Calculated properties

monoclinic Na₂Er₂B₂TeO₁₀ (P2₁/c, #14), gap: G0W0, wavelength: 193, period: 100, width: 30, height: 150 / r2SCAN with the gap of G₀W₀@r2SCAN, with independent particles / film's refractive index n at 193 nm 1.95 / film's extinction coefficient k at 193 nm 0.00